Simulation summary

When MgCu2 on O-terminated diamond(001) is calculated with r2SCAN, the specific interfacial energy is -3.98 J/m².